Simulation summary

- intermetallic Ba₃Sn₄Bi₄ [Immm]: r2SCAN+rVV10 nearest neighbours (Sn–Bi) 2.98 Å, nearest neighbours (Ba–Bi) 3.68 Å
- manganese palladium oxide MnPdO₆ [P1]: r2SCAN+rVV10 nearest neighbours (Mn–O) 1.66 Å, nearest neighbours (Pd–O) 1.91 Å
- PdTl₂I₄Br₂ [C2/m]: r2SCAN+rVV10 nearest neighbours (Pd–Br) 2.49 Å, nearest neighbours (Pd–I) 2.69 Å, nearest neighbours (Tl–Br) 3.34 Å
- copper uranium oxide CuU₃O₁₀ [P1̄]: r2SCAN+U nearest neighbours (U–O) 1.80 Å, nearest neighbours (Cu–O) 1.96 Å
- rubidium chromium rhodium oxide RbCr₂RhO₈ [C2/m]: r²SCAN nearest neighbours (Cr–O) 1.60 Å, nearest neighbours (Rh–O) 1.95 Å, nearest neighbours (Rb–O) 2.93 Å
- HfTi3Mn4 [P4/mmm]: r²SCAN nearest neighbours (Ti–Mn) 2.66 Å, nearest neighbours (Hf–Mn) 2.79 Å
- C₁₅H₁₄N₂O₃ [C2/c]: r2SCAN+rVV10 nearest neighbours (C–H) 1.08 Å, nearest neighbours (C–O) 1.21 Å, nearest neighbours (C–C) 1.33 Å, nearest neighbours (C–N) 1.40 Å
- cerium thorium titanium nitride CeThTiN₄ [Cmcm]: r²SCAN nearest neighbours (Ti–N) 1.96 Å, nearest neighbours (Ce–N) 2.15 Å, nearest neighbours (Th–N) 2.32 Å